According to r2SCAN, rhombohedral YAg₃Cl₆ (space group R-3) has a net moment per formula unit of 0.00 μB.
According to LDA+SOC, tetragonal CrCu₂Pd (space group P4/mmm) (remark: another spin order may be lower) has a total magnetic moment per formula unit of 4.04 μB.
According to r2SCAN+rVV10, tetragonal LiSH (space group P4/nmm) has a magnetic moment per formula unit of 0.00 μB.
According to PW91, orthorhombic RhCo₃ (space group Cmc2₁) (remark: another spin order may be lower) has a magnetic moment of 5.77 μB/formula unit.
At the r2SCAN+rVV10 level, tetragonal Ba₂Sc₂SnSb (space group P4/nmm) (remark: the magnetic order is undecided) shows a magnetic moment of 0.00 μB per formula unit.
According to PW91, trigonal FePd₂ (space group P-3m1) has a total spin moment of 3.65 μB/formula unit.
At the r2SCAN+rVV10 level, monoclinic Ru₂AgP₃ (space group Pm) (remark: the magnetic order is undecided) shows a total magnetic moment of 0.04 μB/formula unit.
At the r2SCAN level, cubic HfMn₃Pd₁₂ (space group Im-3m) shows a magnetic moment per formula unit of 13.94 μB.